crystal  symmetry  method  remark  result
tetragonal TaLaO4  P-4m2  DFT-PBE  -  unit cell volume 76.86 Å³; number of formula units Z 1; volume per atom 12.81 Å³
monoclinic Ni2Y2Te3O12  C2/m  r²SCAN+U  -  unit cell volume (38 atoms) 541.9 Å³; volume per atom 14.26 Å³
Ag2Ga2SSe3  C2  PET-OMat-S (machine-learned potential)  -  unit cell volume 396.6 Å³; number of formula units Z 2
tetragonal SnBiBa3O4  P4mm  DFT-r2SCAN  -  unit cell volume 1556 Å³; number of atoms in the cell 72
orthorhombic ZnCd3Te3S  Pmm2  MACE-MPA-0 (machine-learned potential)  -  unit cell volume 256.0 Å³; number of formula units Z 1
monoclinic La3VO8H3  P2_1/m  r²SCAN+U  -  unit cell volume (30 atoms) 376.8 Å³
CaYNi4Si4  P4mm  DFT-r2SCAN  -  unit cell volume 147.9 Å³; number of formula units Z 1; volume per atom 14.79 Å³
spinel CdAl2O4  Fd-3m  DFT-r2SCAN  -  unit cell volume (56 atoms) 587.4 Å³
orthorhombic MoZrN  Pmn2_1  PET-OMAD-S (machine-learned potential)  -  unit cell volume 80.73 Å³; number of atoms in the cell 6
monoclinic LaBaBS4  C2/m  DFT-PBEsol  -  unit cell volume 658.0 Å³; number of atoms in the cell 28
monoclinic Nb2TaRbO8  C2/c  r²SCAN+rVV10  -  unit cell volume (Z = 4) 673.4 Å³
rhombohedral Li3Cs3P2  R-3m  DFT-PBEsol  -  unit cell volume (hexagonal axes) 737.6 Å³; number of formula units Z 3
tetragonal Co2SrSb2  I4/mmm  MACE-MPA-0 (machine-learned potential)  doubtful: it relaxed to a cell whose proportions differ from the given one's by over 8%  unit cell volume 212.8 Å³; number of atoms in the cell 10
hexagonal CaHSI  P6_3mc  r²SCAN+rVV10  -  unit cell volume (8 atoms) 215.8 Å³
hexagonal Ga3Ru2Ca  P6/mmm  DFT-PBEsol  -  unit cell volume 102.8 Å³; number of atoms in the cell 6
tetragonal ZnMgTe2  P-4m2  DFT (LDA)  -  unit cell volume 118.2 Å³; number of atoms in the cell 4
monoclinic Pr2OSe2  P2_1/c  DFT-HSE06  -  unit cell volume (Z = 4) 478.6 Å³
tetragonal NbZrHf2O8  P-4m2  PET-OMAD-S (machine-learned potential)  -  unit cell volume 129.4 Å³; number of formula units Z 1
trigonal Be2CdMgTe4  P3m1  r²SCAN+D3(BJ)  -  unit cell volume 221.5 Å³; number of atoms in the cell 8
tetragonal TiPtF4  P4/nmm  r²SCAN+U  -  unit cell volume (Z = 2) 193.0 Å³; volume per atom 16.08 Å³
monoclinic In5KS8  Cm  r²SCAN+rVV10  -  unit cell volume 657.7 Å³; number of formula units Z 2; volume per atom 23.49 Å³
tetragonal Al4In2Ag3Li3Se12  I-4  DFT-r2SCAN  -  unit cell volume (Z = 2) 1197 Å³
monoclinic Ga3LuC3  Cc  DFT-PBEsol  -  unit cell volume 363.0 Å³; number of formula units Z 4
orthorhombic Ti4ZrN5  Immm  PET-OMAD-S (machine-learned potential)  -  unit cell volume 196.6 Å³; number of formula units Z 2